| compound | symmetry | case | functional | result | experimental value |
|---|---|---|---|---|---|
| Ag5CoSn2 | R3m | - | PBEsol+DMFT | Sommerfeld coefficient γ 20.056 mJ/(mol K²) | - |
| orthorhombic La2FePdSi4 | Amm2, orthorhombic | - | r²SCAN | hull distance 70 meV/atom; cohesive energy 5.15 eV/atom; DOS at the Fermi level 0.58 per eV per atom; bare electronic specific heat coefficient γ 11.04 mJ/(mol K²); volumetric mass density 6.00 g cm⁻³ | - |
| Mg3AgGa4 | Immm | - | r²SCAN | hull distance 97 meV/atom; cohesive energy 2.49 eV/atom; DOS at the Fermi level 0.29 per eV per atom; bare electronic specific heat coefficient γ 5.52 mJ/(mol K²); volumetric mass density 5.07 g cm⁻³ | - |
| CrNiAs | P-62m | - | r²SCAN | hull distance 0.0 meV/atom; cohesive energy 4.01 eV/atom; DOS at the Fermi level 0.26 per eV per atom; bare electronic specific heat coefficient γ 1.83 mJ/(mol K²); volumetric mass density 7.62 g cm⁻³ | - |
| monoclinic Pd(SeO3)2 | P21/c, monoclinic | - | r²SCAN | isochoric heat capacity C_V at T = 50 K 27.9 J/(mol K); isochoric heat capacity C_V at T = 100 K 69.3 J/(mol K); isochoric heat capacity C_V at T = 200 K 127.8 J/(mol K); isochoric heat capacity C_V at T = 298 K 163.8 J/(mol K); isochoric heat capacity C_V at T = 600 K 204.3 J/(mol K); isochoric heat capacity C_V at T = 1000 K 216.9 J/(mol K) | - |
| cubic NiRuP | F-43m, cubic | - | r²SCAN | hull distance 0.0 meV/atom; cohesive energy 5.37 eV/atom; DOS at the Fermi level 0.42 per eV per atom; bare electronic specific heat coefficient γ 2.94 mJ/(mol K²); volumetric mass density 8.29 g cm⁻³ | - |
| cubic HfTaMoIr | F-43m, cubic | - | r²SCAN | hull distance 23 meV/atom; cohesive energy 7.38 eV/atom; DOS at the Fermi level 0.20 per eV per atom; bare electronic specific heat coefficient γ 1.88 mJ/(mol K²); volumetric mass density 16.01 g cm⁻³; heat of formation with spin-orbit effects included -0.630 eV/atom | - |
| orthorhombic Sr3In2Sn9 | Immm, orthorhombic | - | r²SCAN | hull distance 126 meV/atom; cohesive energy 3.10 eV/atom; DOS at the Fermi level 0.44 per eV per atom; bare electronic specific heat coefficient γ 14.4 mJ/(mol K²); volumetric mass density 6.11 g cm⁻³; heat of formation with spin-orbit effects included -0.274 eV/atom | - |
| cubic Nb6IrPt | Pm-3, cubic | - | PET-OMAD-S (machine-learned potential) | directionally averaged linear coefficient of thermal expansion (CTE) at 300 K 6.845 10⁻⁶/K; Grüneisen coefficient at a temperature of 300 K 1.755; heat capacity at 300 K under constant pressure 193.68 J/(mol K); entropy (298.15 K) 291.60 J/(mol K) | - |
| L12 TaIr3 | - | - | r²SCAN | hull distance 0.0 meV/atom; cohesive energy 8.08 eV/atom; DOS at the Fermi level 0.28 per eV per atom; bare electronic specific heat coefficient γ 2.60 mJ/(mol K²); volumetric mass density 21.24 g cm⁻³; heat of formation with spin-orbit effects included -0.747 eV/atom | density 20.6 g/cm³ (approximate) |
| Cs3Sr(BO3)2 | P-3m1 | - | r²SCAN | hull distance 42 meV/atom; cohesive energy 5.10 eV/atom; DOS at the Fermi level 0.50 per eV per atom; bare electronic specific heat coefficient γ 14.0 mJ/(mol K²); volumetric mass density 4.31 g cm⁻³ | - |
| Ba2VO4 | Fmmm | - | PBEsol+DMFT | Sommerfeld coefficient γ 33.453 mJ/(mol K²) | - |
| Co3Zn | P-6m2 | (11-20) surface, 3.8 Å film | PBEsol+DMFT | Sommerfeld coefficient γ 145.84 mJ/(mol K²) | - |
| cubic TaNiCu4 | F-43m, cubic | - | PBEsol+DMFT | Sommerfeld coefficient γ 11.568 mJ/(mol K²) | - |
| rhombohedral Ba7Rh(BO3)6 | R-3, rhombohedral | - | r²SCAN | isochoric heat capacity C_V at T = 50 K 141 J/(mol K); isochoric heat capacity C_V at T = 100 K 294 J/(mol K); isochoric heat capacity C_V at T = 200 K 461 J/(mol K); isochoric heat capacity C_V at T = 298 K 557 J/(mol K); isochoric heat capacity C_V at T = 600 K 698 J/(mol K); isochoric heat capacity C_V at T = 1000 K 755 J/(mol K) | - |
| orthorhombic NbPt2 | Immm, orthorhombic | - | PBEsol+DMFT | Sommerfeld coefficient γ 3.882 mJ/(mol K²) | - |